Calculated properties

DFT (r2SCAN) predicts that Ti5NbSn2 (P-4m2, no. 115) has an energy above hull of 29 meV/atom, a cohesive energy of 4.87 eV/atom, a states at Fermi level of 0.92 per eV per atom, an unenhanced Sommerfeld coefficient of 17.44 mJ/(mol K²), a density of 6.48 g/cm³ and a formation energy with spin-orbit coupling of -0.323 eV/atom.

DFT (r2SCAN) predicts that Mg2RhIn2 (I41/amd) has an energy above hull of 91 meV/atom, a cohesive energy of 3.01 eV/atom, a states at Fermi level of 0.42 per eV per atom, an unenhanced Sommerfeld coefficient of 5.00 mJ/(mol K²) and a density of 6.00 g/cm³.

PBEsol+DMFT gives the (001) surface of Co8In (I4/mmm) (5.3 Å film) an electronic heat capacity coefficient γ of 322.56 mJ/(mol K²).

PBEsol+DMFT predicts that VCo6Ge (P4/mmm) (-0.5% biaxial strain in the (001) plane) has an electronic heat capacity coefficient γ of 55.392 mJ/(mol K²).

DFT-PBEsol predicts that V3SnN (Pm-3m, no. 221) has a lowest optical phonon at the zone centre (negative if imaginary) of 178.0 cm⁻¹, a mean linear thermal expansion coefficient at 300 K of 8.539 10⁻⁶/K, a mean Grüneisen parameter at 300 K of 1.919, a heat capacity at constant pressure at 300 K of 112.25 J/(mol K) and an entropy at 298.15 K of 134.35 J/(mol K).

PET-OMAD-S (machine-learned potential) gives ordered Ge0.25Si0.75 (P-3m1, no. 164) an entropy at 298.15 K of 23.51 J/(mol K).

PBEsol+DMFT gives Ru2PtAl3 (Cmmm) an electronic heat capacity coefficient γ of 3.198 mJ/(mol K²).

DFT (r2SCAN) predicts that FrIrO3 (P63/mmc, no. 194) has an energy above hull of 0.0 meV/atom, a states at Fermi level of 0.47 per eV per atom, an unenhanced Sommerfeld coefficient of 5.50 mJ/(mol K²), a density of 8.12 g/cm³ and a formation energy with spin-orbit coupling of -1.163 eV/atom.

DFT (r2SCAN) gives MgIrAgZn (F-43m, no. 216) an energy above hull of 78 meV/atom, a cohesive energy of 3.50 eV/atom, a states at Fermi level of 0.32 per eV per atom, an unenhanced Sommerfeld coefficient of 3.04 mJ/(mol K²), a density of 10.74 g/cm³ and a formation energy with spin-orbit coupling of -0.195 eV/atom.

DFT (r2SCAN) gives La2Ir7 (P63/mmc, no. 194) an energy above hull of 19 meV/atom, a cohesive energy of 6.92 eV/atom, a states at Fermi level of 0.85 per eV per atom, an unenhanced Sommerfeld coefficient of 18.00 mJ/(mol K²), a density of 16.38 g/cm³ and a formation energy with spin-orbit coupling of -0.510 eV/atom.

DFT (r2SCAN) predicts that Hf4CoRu3 (Pmmm, no. 47) has an energy above hull of 22 meV/atom, a cohesive energy of 6.86 eV/atom, a states at Fermi level of 0.36 per eV per atom, an unenhanced Sommerfeld coefficient of 6.80 mJ/(mol K²), a density of 13.41 g/cm³ and a formation energy with spin-orbit coupling of -0.739 eV/atom.

DFT (r2SCAN) predicts that Pd2PtB (Imm2) has an energy above hull of 20 meV/atom, a cohesive energy of 5.26 eV/atom, a states at Fermi level of 0.35 per eV per atom, an unenhanced Sommerfeld coefficient of 3.28 mJ/(mol K²), a density of 13.09 g/cm³ and a formation energy with spin-orbit coupling of -0.232 eV/atom.